Simulation summary

At the r2SCAN+D4 level, lutetium oxybromide (LuOBr) [P4/nmm] shows a density of 7.59 g/cm³ and an energy above competing phases of 16 meV/atom.